Calculated properties

PBEsol predicts that Ga3AsSb2 (I-4m2) has a cell volume V of 318.0 Å³ and a number of atoms in the cell of 12. PBEsol predicts that CuCoV₂Sc₂ (P4/mmm) has a unit-cell volume of 88.85 Å³ and a number of atoms in the cell of 6. r²SCAN predicts that Co₃Mn₃Sb₄Te₂ (P-3m1) has a unit cell volume of 244.2 Å³, a number of formula units Z of 1 and a volume per atom of 20.35 Å³. PBEsol gives ZnAu₂Sb (R3m) a cell volume (hexagonal axes, Z = 3) of 242.0 Å³. HSEsol gives Ca2GeP2 (Cmc21) a unit cell volume of 437.5 Å³ and a number of atoms in the cell of 20. PET-OMAD-S (machine-learned potential) gives ZrHfSi₂ (P2₁/m) a volume of the conventional unit cell of 136.0 Å³ and a number of formula units Z of 2. PBEsol predicts that cubic NbN has a cell volume (Z = 4) of 83.51 Å³ and a volume per atom of 10.44 Å³. r²SCAN gives Ru₅FeZr₂B₂ (P4/mbm) a unit cell volume of 264.2 Å³, a number of atoms in the cell of 20 and a volume per atom of 13.21 Å³. r2SCAN+D3(BJ) predicts that HfSe2 (R-3m) has a cell volume (hexagonal axes) of 231.4 Å³ and a number of atoms in the cell of 9. r²SCAN predicts that chalcopyrite SnZnSb₂ has a cell volume V (Z = 4) of 505.0 Å³. rVV10 gives GaNaTe₂ (I4/mcm) a volume of the unit cell of 472.4 Å³ and a number of atoms in the cell of 16. PBE gives TcTiP (P-62m) a unit-cell volume of 125.5 Å³ and a number of atoms in the cell of 9. PET-OMat-S+D3(BJ) (machine-learned potential) gives KF (P6₃/mmc) a volume of the unit cell of 93.02 Å³ and a number of atoms in the cell of 4. HSE06 predicts that Al₂ZnO₄ spinel has a unit cell volume of 527.5 Å³, a number of atoms in the cell of 56 and a volume per atom of 9.420 Å³. revPBE+D3 gives rock-salt YS (Fm-3m) a cell volume V (Z = 4) of 161.1 Å³. PET-MAD-S 1.6+D3(BJ) (machine-learned potential) predicts that AlIn₂N₃ (P3m1) has a volume of the conventional unit cell (6 atoms) of 81.99 Å³.